Simulation summary

Ag1 I1 (space group Cmcm, orthorhombic) | DFT-r2SCAN | unit cell volume (Z = 4): 232.1 Å³
Cl4 O1 Os1 Tl1 (space group C2/m, monoclinic) | rVV10 | volume of the conventional unit cell (Z = 2): 311.5 Å³ | volume per atom: 22.25 Å³
Bi3 Ca7 O2 (space group I4/mmm, tetragonal) | PET-OMat-S (machine-learned potential) | volume of the conventional unit cell: 617.5 Å³ | number of atoms in the cell: 24
Ba1 Cu1 O2 (space group C2, monoclinic) | r2SCAN+U | conventional cell volume: 436.8 Å³ | number of atoms in the cell: 24
NaTe (space group Pbam) | DFT-HSE06 | unit cell volume: 230.8 Å³ | number of atoms in the cell: 8 | volume per atom: 28.85 Å³
Ga2 N3 Sc1 (space group P6_3mc, hexagonal) | CHGNet 0.3.0+D3(BJ) (machine-learned potential) | cell volume V (Z = 2): 148.3 Å³ | volume per atom: 12.36 Å³
Ag3PTe4 (space group P-43m) | DFT-PBEsol | conventional cell volume: 236.5 Å³ | number of atoms in the cell: 8
Ba1 Hf2 O6 Sr1 (space group I4/mmm, tetragonal) | DFT-PBE | conventional cell volume (20 atoms): 292.3 Å³
Bi1 Ca2 Pt1 (space group P4/mmm, tetragonal) | DFT-PBE | volume of the conventional unit cell: 103.4 Å³ | number of atoms in the cell: 4
Cr5 Mo1 P4 Zr1 (space group Amm2, orthorhombic) | DFT-r2SCAN (remark: doubtful: it relaxed to a cell whose proportions differ from the given one's by over 8%) | unit cell volume: 297.4 Å³ | number of formula units Z: 2
SrZnO2 (space group Pnma) | DFT-PBEsol | unit cell volume: 217.9 Å³ | number of atoms in the cell: 16
Cu1 F4 La1 (space group P4/mmm, tetragonal) | DFT-HSE06 | volume of the conventional unit cell (6 atoms): 89.25 Å³
Al3 As2 B1 Sb2 (space group Cmm2, orthorhombic) | PET-OMat-S (machine-learned potential) | conventional cell volume: 383.0 Å³ | number of atoms in the cell: 16
Al1 Cu2 W1 (space group P4/mmm, tetragonal) | DFT (LDA) | unit cell volume (Z = 1): 50.38 Å³
Ga1 La1 Si1 (space group C2/m, monoclinic) | DFT (LDA) | conventional cell volume (12 atoms): 253.3 Å³
Ca1 Cl6 Ga2 (space group R-3, rhombohedral) | r2SCAN+rVV10 | unit cell volume (hexagonal axes, 27 atoms): 772.5 Å³ | volume per atom: 28.61 Å³